DFT results

formula & space group & functional & avg. Bader charge (Mn) [e] & avg. Bader charge (Fe) [e] & avg. Bader charge (Cr) [e] & avg. Bader charge (P) [e] & avg. Bader charge (O) [e] \\
\hline
Mn2Fe3Cr(PO4)6 & P1 & r²SCAN+U & 1.79 & 2.06 & 2.18 & 3.90 & -1.47 \\